DFT results

## Sn4N2TeSe (P-6m2)
DFT-LDA results
cell volume V (8 atoms): 159.9 Å³
volume per atom: 19.99 Å³

## LuGaAl2O6 (R3)
DFT (PBE) results
cell volume V (hexagonal axes, 30 atoms): 306.2 Å³

## ZrTa2C3 (C2/c)
MACE-MPA-0 (machine-learned potential) results
cell volume V: 281.2 Å³
number of formula units Z: 4
volume per atom: 11.72 Å³

## Fe3PdAs8 (P2/m)
r2SCAN meta-GGA results
cell volume V: 193.2 Å³
number of atoms in the cell: 12
volume per atom: 16.10 Å³